Computed values

compound & symmetry & method & result \\
\hline
GaAsO$_4$ & I-4 & DFT (PBEsol) & unit cell volume (12 atoms) 196.3 Å³ \\
ordered Si$_{0.5}$Ge$_{2.5}$N$_4$ & Pm & DFT (PBE) & unit cell volume 174.7 Å³; number of atoms in the cell 14 \\
Ti4CoRh & P4/mmm & DFT (r2SCAN) & unit cell volume 88.92 Å³; number of formula units Z 1 \\
WMoN$_2$ & P-6m2 & DFT (PBEsol) & unit cell volume 79.07 Å³; number of formula units Z 2 \\
LaMg$_2$GeSi & I4mm & DFT (r2SCAN) & unit cell volume 219.9 Å³; number of atoms in the cell 10 \\
Al$_3$PAs$_2$ & P6$_3$mc & DFT (PBEsol) & unit cell volume (12 atoms) 264.5 Å³ \\
MgCuZn & I4mm & DFT (PBEsol) & unit cell volume 88.15 Å³; number of formula units Z 2; volume per atom 14.69 Å³ \\
Nb$_5$V$_2$ & R-3m & PET-OMAD-S (machine-learned potential) & unit cell volume (hexagonal axes, 21 atoms) 341.8 Å³ \\
Li$_2$V$_2$O$_5$F$_2$ & Cc & DFT (r2SCAN) & unit cell volume 497.6 Å³; number of formula units Z 4 \\
La3Ga3Ge & Imm2 & SevenNet-0 (machine-learned potential) & unit cell volume (14 atoms) 369.9 Å³; volume per atom 26.42 Å³ \\
AgBi$_2$InS$_5$ & Cmc2$_1$ & DFT (r2SCAN) & unit cell volume (Z = 4) 882.4 Å³ \\
BiSbTe3 & Immm & SevenNet-l3i5 (machine-learned potential) & unit cell volume 672.9 Å³; number of atoms in the cell 20; volume per atom 33.65 Å³ \\